Calculated properties

Mg3Si2O5(OH)4 in P31m
functional: r²SCAN+rVV10
energy above hull (E$_{hull}$): 0.0 meV atom⁻¹
E$_{coh}$ per atom: 5.24 eV atom⁻¹
mass density: 2.62 g/cm3
experimental value: density 2.55 g/cm³ (lizardite)

BeSc6Br10 in P-1
functional: r²SCAN+rVV10
energy above hull (E$_{hull}$): 8 meV atom⁻¹
E$_{coh}$ per atom: 4.19 eV atom⁻¹
mass density: 4.09 g/cm3